Computed values

| Crystal | Symmetry | Method | Electronic density of states near the Fermi level (within about 0.2 eV) [states/eV per atom] |
|---|---|---|---|
| Sr4PdCuZn2 | P-6m2 | BEEF-vdW | 0.780 |